Computed values

Crystal; Symmetry; Method; Remark; κe (Wiedemann–Franz, 300 K) [W/(m K)]; Pugh's ratio B/G; Longitudinal sound velocity [km s⁻¹]; Transverse sound velocity [km s⁻¹]; Average speed of sound [km s⁻¹]; Debye temperature TD [K]; κL,min [W/(m K)]
rock salt YSe; -; r²SCAN; metallic, and in good metals electrons carry most of the heat; 19; 2.41; 4.75; 2.45; 2.75; 284; 0.65
tetragonal VB; I41/amd; r²SCAN; metallic, and in good metals electrons carry most of the heat; 55; 1.18; 10.4; 6.54; 7.20; 1032; 3.0